Computed values

crystal; space group; functional; energy of mixing ΔE_mix (reference states: MgSiO3 and MgGeO3, both in space group Cmcm) [meV per atom]
Mg2SiGeO6; C2/m; r²SCAN; 9.679